{"formula": "Y2PtAgGa4", "sg": "Amm2", "xc": "r2SCAN meta-GGA", "energy above hull (E_hull) [meV per atom]": 39, "cohesive energy per atom [eV/atom]": 4.28, "DOS at the Fermi level [per eV per atom]": 0.26, "bare electronic specific heat coefficient γ [mJ/(mol K²)]": 4.96, "density [g/cc]": 8.45, "SOC-corrected formation energy [eV/atom]": -0.755}
{"formula": "Sr2AuIn5", "sg": "Cmcm", "xc": "r2SCAN meta-GGA", "energy above hull (E_hull) [meV per atom]": 57, "cohesive energy per atom [eV/atom]": 2.90, "DOS at the Fermi level [per eV per atom]": 0.37, "bare electronic specific heat coefficient γ [mJ/(mol K²)]": 6.96, "density [g/cc]": 6.98, "SOC-corrected formation energy [eV/atom]": -0.535}
{"formula": "MoSeS", "sg": "P-3m1", "xc": "r2SCAN+rVV10", "equilibrium volume at 300 K [Å^3/atom]": 19.67, "density at 300 K [g/cc]": 5.82, "static bulk modulus B0 [GPa]": 34, "modulus of hydrostatic compression at a temperature of 0 K [GPa]": 33, "modulus of hydrostatic compression at a temperature of 300 K [GPa]": 32, "Cp(300 K) [J/(mol K)]": 66.0}
{"formula": "CoS2O6F2", "sg": "P-3", "xc": "r2SCAN+U+rVV10", "CV at 50 K [J/(mol K)]": 40, "CV at 100 K [J/(mol K)]": 86, "CV at 200 K [J/(mol K)]": 143, "CV at 298 K [J/(mol K)]": 178, "CV at 600 K [J/(mol K)]": 234, "CV at 1000 K [J/(mol K)]": 257}
{"formula": "LaRh3BP", "sg": "Cmcm", "xc": "r2SCAN meta-GGA", "energy above hull (E_hull) [meV per atom]": 79, "cohesive energy per atom [eV/atom]": 5.86, "DOS at the Fermi level [per eV per atom]": 0.32, "bare electronic specific heat coefficient γ [mJ/(mol K²)]": 4.50, "density [g/cc]": 8.30}
{"formula": "Ti6WSn", "sg": "Amm2", "xc": "r2SCAN meta-GGA", "energy above hull (E_hull) [meV per atom]": 66, "cohesive energy per atom [eV/atom]": 5.04, "DOS at the Fermi level [per eV per atom]": 0.88, "bare electronic specific heat coefficient γ [mJ/(mol K²)]": 16.64, "density [g/cc]": 7.07, "SOC-corrected formation energy [eV/atom]": -0.113}
{"formula": "Ca2VO3", "sg": "P-3m1", "xc": "harmonic phonons in HSE06 (as a correction to r2SCAN's, with PBEsol+U's Born charges)", "vibrational entropy at 298 K (HSE06) [J/(mol K)]": 111.0, "CV (298 K, harmonic, HSE06) [J/(mol K)]": 122.4, "first phononic band gap edge ratio ω_top/ω_bottom from HSE06 (1 when there is no gap)": 1, "largest imaginary phonon frequency (HSE06, given as negative, 0 if none) [cm⁻¹]": 0, "average vibrational frequency calculated with the HSE06 hybrid functional [cm⁻¹]": 317, "HSE06 zero-point energy [meV per atom]": 58.9}
{"formula": "La2Pd3PtSn2", "sg": "P3m1", "xc": "r2SCAN meta-GGA", "energy above hull (E_hull) [meV per atom]": 38, "cohesive energy per atom [eV/atom]": 4.96, "DOS at the Fermi level [per eV per atom]": 0.60, "bare electronic specific heat coefficient γ [mJ/(mol K²)]": 11.20, "density [g/cc]": 9.63, "SOC-corrected formation energy [eV/atom]": -0.906}
{"formula": "Cu2ZnGeTe3S", "sg": "Cm", "xc": "r2SCAN+rVV10", "phonon contribution to the entropy (T = 50 K) [J/(mol K)]": 44.8, "phonon contribution to the entropy (T = 100 K) [J/(mol K)]": 118.4, "phonon contribution to the entropy (T = 200 K) [J/(mol K)]": 228.8, "phonon contribution to the entropy (T = 298 K) [J/(mol K)]": 302.4, "phonon contribution to the entropy (T = 600 K) [J/(mol K)]": 438.4, "phonon contribution to the entropy (T = 1000 K) [J/(mol K)]": 539.2}
{"formula": "Ti8FeGa2", "sg": "Immm", "xc": "r2SCAN meta-GGA", "energy above hull (E_hull) [meV per atom]": 56, "cohesive energy per atom [eV/atom]": 4.58, "DOS at the Fermi level [per eV per atom]": 0.61, "bare electronic specific heat coefficient γ [mJ/(mol K²)]": 15.9, "density [g/cc]": 5.44}
{"formula": "Mg2HfRh3", "sg": "P4/mmm", "xc": "r2SCAN meta-GGA", "energy above hull (E_hull) [meV per atom]": 36, "cohesive energy per atom [eV/atom]": 5.12, "DOS at the Fermi level [per eV per atom]": 0.30, "bare electronic specific heat coefficient γ [mJ/(mol K²)]": 4.20, "density [g/cc]": 9.49, "SOC-corrected formation energy [eV/atom]": -0.769}
{"formula": "Pt6GaSb", "sg": "P4/mmm", "xc": "r2SCAN meta-GGA", "energy above hull (E_hull) [meV per atom]": 47, "cohesive energy per atom [eV/atom]": 5.26, "DOS at the Fermi level [per eV per atom]": 0.38, "bare electronic specific heat coefficient γ [mJ/(mol K²)]": 7.20, "density [g/cc]": 17.94, "SOC-corrected formation energy [eV/atom]": -0.288}
{"formula": "CaCu3Zn2", "sg": "P6/mmm", "xc": "r2SCAN, harmonic, at constant volume", "harmonic phonon specific heat Cph at 298 K using the r2SCAN functional [J/(mol K)]": 142.8}
{"formula": "Ta4NiP", "sg": "P4/mcc", "xc": "PBEsol+DMFT", "coefficient of the T-linear term in the electronic heat capacity [mJ/(mol K²)]": 10.560}
{"formula": "V2MoRu", "sg": "Fm-3m", "xc": "PBEsol+DMFT", "coefficient of the T-linear term in the electronic heat capacity [mJ/(mol K²)]": 5.196}
{"formula": "LaNiGa3", "sg": "I4mm", "case": "uniaxial strain ∥ [001]: +1.5%", "xc": "PBEsol+DMFT", "coefficient of the T-linear term in the electronic heat capacity [mJ/(mol K²)]": 5.840}
{"formula": "RbSc5Te8", "sg": "C2/m", "xc": "r2SCAN+rVV10", "CV at 50 K [J/(mol K)]": 155, "CV at 100 K [J/(mol K)]": 260, "CV at 200 K [J/(mol K)]": 321, "CV at 298 K [J/(mol K)]": 336, "CV at 600 K [J/(mol K)]": 346, "CV at 1000 K [J/(mol K)]": 349}
{"formula": "MgYScNi2", "sg": "I-4m2", "case": "on the lattice of MgYScPt2", "xc": "PBEsol+DMFT", "coefficient of the T-linear term in the electronic heat capacity [mJ/(mol K²)]": 12.035}
{"formula": "Y2RuIrGe2", "sg": "Pmc2_1", "xc": "r2SCAN meta-GGA", "energy above hull (E_hull) [meV per atom]": 15, "cohesive energy per atom [eV/atom]": 5.80, "DOS at the Fermi level [per eV per atom]": 0.44, "bare electronic specific heat coefficient γ [mJ/(mol K²)]": 6.18, "density [g/cc]": 9.14, "SOC-corrected formation energy [eV/atom]": -0.895}
{"formula": "Bi3Al5O12", "sg": "Ia-3d", "xc": "r2SCAN meta-GGA", "CV at 50 K [J/(mol K)]": 56, "CV at 100 K [J/(mol K)]": 134, "CV at 200 K [J/(mol K)]": 280, "CV at 298 K [J/(mol K)]": 366, "CV at 600 K [J/(mol K)]": 456, "CV at 1000 K [J/(mol K)]": 482}
{"formula": "Hf2Co2Zn", "sg": "Immm", "xc": "PBEsol+DMFT", "coefficient of the T-linear term in the electronic heat capacity [mJ/(mol K²)]": 11.100}
{"formula": "ZnMn2SnO6", "sg": "R3", "xc": "r2SCAN+U", "CV at 50 K [J/(mol K)]": 24, "CV at 100 K [J/(mol K)]": 73, "CV at 200 K [J/(mol K)]": 152, "CV at 298 K [J/(mol K)]": 193, "CV at 600 K [J/(mol K)]": 233, "CV at 1000 K [J/(mol K)]": 243}
{"formula": "Pt2Cu2ZnGa2", "sg": "C2/m", "xc": "r2SCAN meta-GGA", "energy above hull (E_hull) [meV per atom]": 62, "cohesive energy per atom [eV/atom]": 4.16, "DOS at the Fermi level [per eV per atom]": 0.21, "bare electronic specific heat coefficient γ [mJ/(mol K²)]": 3.43, "density [g/cc]": 12.43, "SOC-corrected formation energy [eV/atom]": -0.380}
{"formula": "Hf2V4Ga3C3", "sg": "C2/c", "xc": "r2SCAN meta-GGA", "energy above hull (E_hull) [meV per atom]": 0.0, "cohesive energy per atom [eV/atom]": 5.93, "DOS at the Fermi level [per eV per atom]": 0.46, "bare electronic specific heat coefficient γ [mJ/(mol K²)]": 13.0, "density [g/cc]": 8.70, "SOC-corrected formation energy [eV/atom]": -0.703}
{"formula": "LuScTi4Co6", "sg": "I4/mmm", "case": "under an applied pressure of 5 GPa", "xc": "PBEsol+DMFT", "coefficient of the T-linear term in the electronic heat capacity [mJ/(mol K²)]": 48.58}
{"formula": "PrNi4Cd", "sg": "F-43m", "xc": "r2SCAN meta-GGA", "energy above hull (E_hull) [meV per atom]": 12, "DOS at the Fermi level [per eV per atom]": 0.46, "bare electronic specific heat coefficient γ [mJ/(mol K²)]": 6.48, "density [g/cc]": 9.09, "non-4f contribution to the total magnetic moment [μB per formula unit]": 0.75}
{"formula": "Co3Ir2", "sg": "P2/c", "xc": "r2SCAN meta-GGA", "energy above hull (E_hull) [meV per atom]": 72, "cohesive energy per atom [eV/atom]": 5.61, "DOS at the Fermi level [per eV per atom]": 0.86, "bare electronic specific heat coefficient γ [mJ/(mol K²)]": 10.20, "density [g/cc]": 14.89, "SOC-corrected formation energy [eV/atom]": 0.066}
{"formula": "FeSi-type RhSn", "case": "under an applied pressure of 3 GPa", "xc": "PBEsol+DMFT", "coefficient of the T-linear term in the electronic heat capacity [mJ/(mol K²)]": 1.352}
{"formula": "amorphous Ni48Co29B12Fe11", "xc": "r2SCAN meta-GGA", "remark": "a learned potential made the glass", "phonon entropy at 300 K [k_B per atom]": 3.28, "zero-point energy per atom [meV per atom]": 43.1}
{"formula": "a-Ge43Te33Se24", "xc": "r2SCAN+rVV10", "remark": "a learned potential made the glass", "phonon entropy at 300 K [k_B per atom]": 5.24, "zero-point energy per atom [meV per atom]": 23.2}
{"formula": "hexagonal ReB2", "sg": "P63/mmc", "observed": "density = 12.68 g/cm³ (hexagonal, theoretical density from lattice)", "xc": "r2SCAN meta-GGA", "energy above hull (E_hull) [meV per atom]": 0.0, "cohesive energy per atom [eV/atom]": 7.10, "DOS at the Fermi level [per eV per atom]": 0.20, "bare electronic specific heat coefficient γ [mJ/(mol K²)]": 1.38, "density [g/cc]": 12.68, "SOC-corrected formation energy [eV/atom]": -0.433}
{"formula": "MgSiO3", "sg": "R32", "observed": "MgSiO3 (phase not stated): standard entropy = 16.2 cal/(mol K) (298 K)", "xc": "PET-OMAD-S (machine-learned potential)", "S_298.15 [J/(mol K)]": 55.05}